DFT results

Q: What does DFT-LDA give for Ag5Hf2 (I4/mmm)?
A: The unit cell volume is 244.5 Å³, the number of formula units Z is 2 and the volume per atom is 17.46 Å³.

Task: estimate the r2SCAN meta-GGA result for chromium tantalate (P2/c).
Answer: unit cell volume 127.9 Å³, number of formula units Z 2 and volume per atom 10.66 Å³

Task: estimate the r2SCAN meta-GGA result for Sn3Sr (I4mm).
Answer: unit cell volume (Z = 2) 246.2 Å³

Q: What does r2SCAN meta-GGA give for Zr2LiN3 (C2/m)?
A: The unit cell volume (Z = 4) is 282.0 Å³ and the volume per atom is 11.75 Å³.

Task: estimate the DFT-LDA result for GeBiInSe4 (I-4m2).
Answer: unit cell volume (Z = 2) 349.3 Å³

Task: estimate the vdW-DF-cx result for Sn2Sb2Te5 (P-3m1).
Answer: unit cell volume (9 atoms) 284.8 Å³

Q: What does r2SCAN meta-GGA give for Cu3Ni (R-3m)?
A: The unit cell volume (hexagonal axes) is 134.0 Å³ and the number of atoms in the cell is 12.

Q: What does GFN1-xTB (tight binding) give for SnSi5C6 (P3m1)?
A: The unit cell volume is 139.1 Å³ and the number of atoms in the cell is 12.

Task: estimate the GGA-PBEsol result for SnGaMg2Sr2 (P21/m).
Answer: unit cell volume 339.6 Å³ and number of atoms in the cell 12

Q: What does r2SCAN meta-GGA give for SnGaAgSe4 (I-4)?
A: The unit cell volume (Z = 2) is 385.0 Å³.

Task: estimate the r2SCAN+rVV10 result for TaRbSe3 (Cmc21).
Answer: unit cell volume (20 atoms) 568.8 Å³ and volume per atom 28.44 Å³

Task: estimate the r2SCAN meta-GGA result for In2Pd3Ca (P63/mmc).
Answer: unit cell volume 232.4 Å³ and number of atoms in the cell 12